Calculated properties

compound & space group & theory & remark & result & experiment \\
\hline
Sr6YGa(BO3)6 & R-3 & r²SCAN & - & energy above hull 0.0 meV/atom; cohesive energy 6.36 eV/atom; density 4.40 g/cm³ & - \\
BaCuScSeTe2 & Cmcm & r2SCAN+rVV10 & - & energy above hull 4 meV/atom; cohesive energy 4.54 eV/atom; density 5.95 g/cm³; formation energy with spin-orbit coupling -1.485 eV/atom & - \\
ClHK2O & P2_1/m & r²SCAN & - & energy above hull 8 meV/atom; cohesive energy 3.39 eV/atom; density 2.07 g/cm³ & - \\
ILiO6Pb2 & C2/m & r²SCAN & - & energy above hull 0.0 meV/atom; cohesive energy 3.64 eV/atom; density 8.30 g/cm³; formation energy with spin-orbit coupling -1.007 eV/atom & - \\
B1 MgO & - & r²SCAN & - & energy above hull 0.0 meV/atom; cohesive energy 5.25 eV/atom; density 3.60 g/cm³ & cohesive energy 1000 kJ/mol (not a direct heat of vaporisation), density 3.56 g/cm³ (periclase, synthetic) \\
F12Fr2LiRh3 & R-3m & r²SCAN & - & energy above hull 0.0 meV/atom; density 5.81 g/cm³; formation energy with spin-orbit coupling -2.282 eV/atom & - \\
IrMgNi2O6 & R3 & r2SCAN+U & - & energy above hull 37 meV/atom; density 7.01 g/cm³; formation energy with spin-orbit coupling -1.440 eV/atom & - \\
CaI4Sn & C2/m & r2SCAN+rVV10 & - & energy above hull 0.0 meV/atom; cohesive energy 3.10 eV/atom; density 4.55 g/cm³; formation energy with spin-orbit coupling -1.166 eV/atom & - \\
Rb3Se3TaTe & R3m & r2SCAN+rVV10 & - & energy above hull 32 meV/atom; cohesive energy 3.91 eV/atom; density 4.57 g/cm³; formation energy with spin-orbit coupling -1.224 eV/atom & - \\
C11H11N3S2 & P-1 & r2SCAN+rVV10 & - & energy above hull 214 meV/atom; cohesive energy 4.85 eV/atom; density 1.53 g/cm³ & - \\
Na2Hf2SnTe6 & C2/m & r2SCAN+rVV10 & - & energy above hull 13 meV/atom; cohesive energy 4.00 eV/atom; density 6.19 g/cm³; formation energy with spin-orbit coupling -0.892 eV/atom & - \\
CeF6Sr & Fm-3m & r²SCAN & - & energy above hull 97 meV/atom; cohesive energy 5.41 eV/atom; density 2.95 g/cm³ & - \\
C8H22MnSi2 & P-1 & r2SCAN+rVV10 & - & energy above hull 85 meV/atom; cohesive energy 4.00 eV/atom; density 1.33 g/cm³ & - \\
Li6O6U & R-3m & r²SCAN & - & energy above hull 0.0 meV/atom; cohesive energy 5.03 eV/atom; density 4.20 g/cm³; formation energy with spin-orbit coupling -2.589 eV/atom & - \\
BiNaO8W2 & I-4 & r²SCAN & - & energy above hull 0.0 meV/atom; cohesive energy 5.66 eV/atom; density 7.61 g/cm³; formation energy with spin-orbit coupling -2.105 eV/atom & - \\
Ce3PuRb4Se8 & R-3m & r2SCAN+rVV10 & - & energy above hull 0.0 meV/atom; cohesive energy 4.57 eV/atom; density 5.21 g/cm³; formation energy with spin-orbit coupling -1.961 eV/atom & - \\
LuSeAt & Pmmn & r2SCAN+rVV10 & - & energy above hull 0.0 meV/atom; density 7.36 g/cm³; formation energy with spin-orbit coupling -1.654 eV/atom & - \\
BaCaS4Sr2 & P2/m & r2SCAN+rVV10 & - & energy above hull 47 meV/atom; cohesive energy 5.01 eV/atom; density 3.62 g/cm³ & - \\
Br4CoCsK & P2_1/m & r2SCAN+U+rVV10 & - & energy above hull 1 meV/atom; density 3.84 g/cm³ & - \\
C6H10ClNO & C2/c & r2SCAN+rVV10 & - & energy above hull 181 meV/atom; cohesive energy 4.41 eV/atom; density 1.43 g/cm³ & - \\
H4Pr2S & R-3m & r²SCAN & 4f levels left out & energy above hull 0.0 meV/atom; density 5.38 g/cm³ & - \\
Eu3(SeO3)2Cl2 & C2 & r²SCAN & - & energy above hull 54 meV/atom; cohesive energy 4.60 eV/atom; density 5.43 g/cm³ & - \\
Cl4FeLi2 & Cmmm & r2SCAN+U & - & energy above hull 5 meV/atom; density 2.58 g/cm³ & - \\
GdO4Pa & R-3m & r²SCAN & - & energy above hull 0.0 meV/atom; cohesive energy 7.60 eV/atom; density 9.43 g/cm³; formation energy with spin-orbit coupling -3.986 eV/atom & - \\